{"formula": "MgGeN₂", "sg": "No. 122", "case": "substitutional C impurity at the N site", "xc": "r2SCAN with HSE06 band edges", "zero phonon line (hole capture at charge -1) [eV]": 2.07, "relaxation energy (hole capture at charge -1) [eV]": 0.57, "mean phonon energy (hole capture at charge -1) [meV]": 64, "lower bound on the Huang Rhys factor (hole capture at charge -1)": 8.8, "classical barrier to nonradiative capture (hole capture at charge -1) [eV]": 0.99, "emission peak if radiative (hole capture at charge -1) [eV]": 1.50}
{"formula": "Nb₂Se₉", "sg": "No. 2", "case": "substitutional Sb impurity at the Se site, on the 2i (0.08, 0.84, 0.17) site", "xc": "r2SCAN+rVV10 with HSE06 band edges", "remark": "further charges may be stable", "zero phonon line (electron capture at charge 0) [eV]": 0.83, "relaxation energy (electron capture at charge 0) [eV]": 0.29, "mean phonon energy (electron capture at charge 0) [meV]": 19, "lower bound on the Huang Rhys factor (electron capture at charge 0)": 15.4, "classical barrier to nonradiative capture (electron capture at charge 0) [eV]": 0.26, "emission peak if radiative (electron capture at charge 0) [eV]": 0.54}
{"formula": "AlN", "sg": "No. 225", "case": "substitutional Ni impurity at the Al site", "xc": "r2SCAN with HSE06 band edges", "zero phonon line (electron capture at charge 0) [eV]": 4.52, "relaxation energy (electron capture at charge 0) [eV]": 0.80, "mean phonon energy (electron capture at charge 0) [meV]": 90, "lower bound on the Huang Rhys factor (electron capture at charge 0)": 8.9, "classical barrier to nonradiative capture (electron capture at charge 0) [eV]": 4.31, "emission peak if radiative (electron capture at charge 0) [eV]": 3.72}
{"formula": "VCu₃Se₄", "sg": "No. 215", "case": "substitutional Mo impurity at the vanadium site", "xc": "r2SCAN with HSE06 band edges", "remark": "further charges may be stable", "zero phonon line (hole capture at charge 0) [eV]": 1.04, "relaxation energy (hole capture at charge 0) [eV]": 0.05, "emission peak if radiative (hole capture at charge 0) [eV]": 0.99, "emission width at 300 K (hole capture at charge 0) [eV]": 0.12}
{"formula": "PdGeS₃", "sg": "No. 12", "case": "Ge antisite on the S site, on the 4i (0.42, 0, 0.71) site", "xc": "r2SCAN+rVV10 with HSE06 band edges", "remark": "further charges may be stable", "zero phonon line (electron capture at charge +1) [eV]": 1.53, "relaxation energy (electron capture at charge +1) [eV]": 0.59, "mean phonon energy (electron capture at charge +1) [meV]": 18, "lower bound on the Huang Rhys factor (electron capture at charge +1)": 32.6, "classical barrier to nonradiative capture (electron capture at charge +1) [eV]": 0.38, "emission peak if radiative (electron capture at charge +1) [eV]": 0.94}
{"formula": "high-pressure clinoenstatite (MgSiO₃)", "case": "substitutional Cl impurity at the O site, site (0.12, 0.27, 0.13), multiplicity 8, Wyckoff letter f", "xc": "r2SCAN with HSE06 band edges", "remark": "further charges may be stable", "zero phonon line (hole capture at charge -1) [eV]": 5.45, "relaxation energy (hole capture at charge -1) [eV]": 1.96, "mean phonon energy (hole capture at charge -1) [meV]": 87, "lower bound on the Huang Rhys factor (hole capture at charge -1)": 22.4, "classical barrier to nonradiative capture (hole capture at charge -1) [eV]": 1.55, "emission peak if radiative (hole capture at charge -1) [eV]": 3.49}
{"formula": "NbInSr₂O₆", "sg": "No. 14", "case": "substitutional La impurity at the Sr site", "xc": "r2SCAN with HSE06 band edges", "remark": "further charges may be stable", "zero phonon line (hole capture at charge 0) [eV]": 4.39, "relaxation energy (hole capture at charge 0) [eV]": 0.88, "mean phonon energy (hole capture at charge 0) [meV]": 76, "lower bound on the Huang Rhys factor (hole capture at charge 0)": 11.5, "classical barrier to nonradiative capture (hole capture at charge 0) [eV]": 3.53, "emission peak if radiative (hole capture at charge 0) [eV]": 3.51}
{"formula": "GeSe₂", "sg": "No. 43", "case": "Ge vacancy, site at 0 0 0, multiplicity 8, Wyckoff letter a", "xc": "r2SCAN+rVV10 with HSE06 band edges", "remark": "further charges may be stable; From another starting structure this defect rearranged the whole cell, so a lower form exists, its energies are upper limits, and its levels may be wrong", "zero phonon line (hole capture at charge -2) [eV]": 1.83, "relaxation energy (hole capture at charge -2) [eV]": 0.29, "emission peak if radiative (hole capture at charge -2) [eV]": 1.55, "emission width at 300 K (hole capture at charge -2) [eV]": 0.29}
{"formula": "ZnCdMg₂S₄", "sg": "No. 121", "case": "substitutional Li impurity at the Cd site", "xc": "r2SCAN with HSE06 band edges", "remark": "further charges may be stable", "zero phonon line (electron capture at charge 0) [eV]": 2.59, "relaxation energy (electron capture at charge 0) [eV]": 0.68, "mean phonon energy (electron capture at charge 0) [meV]": 30, "lower bound on the Huang Rhys factor (electron capture at charge 0)": 22.7, "classical barrier to nonradiative capture (electron capture at charge 0) [eV]": 1.34, "emission peak if radiative (electron capture at charge 0) [eV]": 1.91}
{"formula": "PdSeO3", "sg": "C2/m", "case": "interstitial Pd", "xc": "r2SCAN+rVV10 with HSE06 band edges", "zero phonon line (electron capture at charge +1) [eV]": 1.13, "relaxation energy (electron capture at charge +1) [eV]": 0.38, "mean phonon energy (electron capture at charge +1) [meV]": 31, "lower bound on the Huang Rhys factor (electron capture at charge +1)": 12.5, "classical barrier to nonradiative capture (electron capture at charge +1) [eV]": 0.36, "emission peak if radiative (electron capture at charge +1) [eV]": 0.75}
{"formula": "BaCO3", "sg": "Pmmn", "case": "K on Ba's site", "xc": "r2SCAN with HSE06 band edges", "remark": "further charges may be stable", "zero phonon line (electron capture at charge 0) [eV]": 5.21, "relaxation energy (electron capture at charge 0) [eV]": 1.22, "mean phonon energy (electron capture at charge 0) [meV]": 82, "classical barrier to nonradiative capture (electron capture at charge 0) [eV]": 3.25, "emission peak if radiative (electron capture at charge 0) [eV]": 3.99, "emission width at 300 K (electron capture at charge 0) [eV]": 0.78}
{"formula": "Sn2O(SO4)", "sg": "P-421c", "case": "Sb on Sn's site, site 8e at 0.01 0.16 0.13", "xc": "r2SCAN with HSE06 band edges", "remark": "further charges may be stable", "zero phonon line (hole capture at charge -1) [eV]": 2.95, "relaxation energy (hole capture at charge -1) [eV]": 1.57, "mean phonon energy (hole capture at charge -1) [meV]": 39, "classical barrier to nonradiative capture (hole capture at charge -1) [eV]": 0.30, "emission peak if radiative (hole capture at charge -1) [eV]": 1.38, "emission width at 300 K (hole capture at charge -1) [eV]": 0.73}